Computed values

compound  symmetry  system  functional  remark  result  expt.
tetragonal GaIn4Au3Sr2  P-4m2  -  r2SCAN meta-GGA  -  interband ε2 (3 eV) 9.9; interband ε2 (5 eV) 4.9  -
Cs3KCd2Pb2  Pm  -  r2SCAN meta-GGA  -  energy above hull 8 meV/atom; cohesive energy 1.61 eV/atom; density 4.88 g/cm³; formation energy with spin-orbit coupling -0.290 eV/atom  -
orthorhombic In4Te3  Pnnm  -  HSE06 + SOC  -  undoped Seebeck coefficient (a, 300 K) -471 μV/K; undoped Seebeck coefficient (a, 600 K) -315 μV/K; undoped Seebeck coefficient (a, 900 K) -296 μV/K; undoped Seebeck coefficient (b, 300 K) 269 μV/K; undoped Seebeck coefficient (b, 600 K) 98 μV/K  -
hexagonal Sn2Ba  P6/mmm  -  DFT (PBEsol)  -  formation energy -0.57 eV/atom  -
monoclinic AlPt3Si5  C2/c  -  r2SCAN meta-GGA  -  width of hyperbolic range 0.00 eV; mean interband ε2 from 800 to 2500 nm 24  -
rhombohedral FeZn2SbO6  R3  -  r2SCAN+U  -  electron mass (in the ab plane) 4.5 m_e; electron mass (along c) 5.6 m_e  -
BaY2O4  Pnma  -  r2SCAN meta-GGA  without LO-TO splitting  highest zone-center phonon frequency 573 cm-1  -
Zr2SiGeO8  I-4m2  -1% biaxial strain in the (110) plane  GW (G₀W₀@HSE06)  -  calculated smallest direct gap 7.636 eV  -
monoclinic Pu3GaRb2O12  C2/m  -  r2SCAN shifted to the HSE06 gap  -  refractive index at 589 nm (at 17° from c) 2.22; refractive index at 589 nm (at 48° from a) 2.29; refractive index at 589 nm (along b) 2.60  -
Y6Mg23Au  Fm-3m  -  r2SCAN meta-GGA  -  states at the Fermi level per eV per atom of its element (Y 4d) 1.98; states at the Fermi level per eV per atom of its element (Au 5d) 0.085  -
tetragonal CuPd7Sb2  I4/mmm  Mössbauer signal from 121Sb nuclei  r2SCAN meta-GGA  -  isomer shift against InSb (Sb) 1.33 mm/s; quadrupole coupling (Sb) 3.74 mm/s; field gradient Vzz (Sb) -8.54 ×10²¹ V/m²; field gradient's asymmetry (Sb) 0.00  -
cotunnite-type ThS2  -  -  PET-OMat (a learned potential that was trained on PBE), at its own relaxed structure and not DFT's  -  formation energy -1.98 eV/atom  formation enthalpy -626.3 kJ/mol (298 K)